{"compound": "La2NiO4", "space_group": "I4/mmm", "method": "r²SCAN", "volumetric mass density [g/cc]": 7.09, "energy relative to competing phases [meV per atom]": -1, "E_coh [eV atom⁻¹]": 6.38, "experiment": "La2NiO4 (Fmmm): density 7.02 g/cm³ (powder, 298 K, from literature cell parameters, X-ray density)"}
{"compound": "SrAg4Sb2", "space_group": "R-3m", "method": "r2SCAN+rVV10", "volumetric mass density [g/cc]": 7.86, "energy relative to competing phases [meV per atom]": 16, "E_coh [eV atom⁻¹]": 3.24, "DOS at E_F [per eV per atom]": 0.14}
{"compound": "NaYSe2", "space_group": "#227", "method": "GGA-PBE", "volumetric mass density [g/cc]": 4.33, "energy relative to competing phases [meV per atom]": -122, "E_coh [eV atom⁻¹]": 4.35}
{"compound": "half-Heusler TiRhSb", "method": "GGA-PBEsol", "volumetric mass density [g/cc]": 8.107, "mean NN distance [angstrom]": 2.627, "cell parameter a [angstrom]": 6.067, "Rh-site bond length averaged over the 8 nearest neighbours [angstrom]": 2.627, "experiment": "a = 6.088 Å (MgAgAs type)"}
{"compound": "Li2HgO2", "space_group": "Fddd", "method": "r²SCAN", "volumetric mass density [g/cc]": 7.11, "energy relative to competing phases [meV per atom]": 89, "E_coh [eV atom⁻¹]": 3.25}
{"compound": "LiPt2Cu2", "space_group": "R-3m", "method": "r²SCAN", "volumetric mass density [g/cc]": 13.10, "energy relative to competing phases [meV per atom]": 61, "E_coh [eV atom⁻¹]": 4.44, "DOS at E_F [per eV per atom]": 0.30}
{"compound": "KEuTa2O6", "space_group": "Fm-3m", "method": "r²SCAN", "volumetric mass density [g/cc]": 8.38, "E_coh [eV atom⁻¹]": 6.65, "DOS at E_F [per eV per atom]": 0.20}
{"compound": "NaBeBr3", "space_group": "C2", "method": "r²SCAN", "volumetric mass density [g/cc]": 3.03, "energy relative to competing phases [meV per atom]": 32, "E_coh [eV atom⁻¹]": 3.16}